First-principles data

tetragonal Ca<sub>2</sub>ClFAt<sub>2</sub> in P-4m2 | rVV10 (remark: doubtful: the cell and its end members may not have kept one structure) | mixing energy relative to CaFAt and CaClAt in the P4/nmm structure: 93.07 meV atom⁻¹